Simulation summary

Q: What does WC give for stishovite (silica)?
A: The unit cell volume is 47.68 Å³ and the number of formula units Z is 2.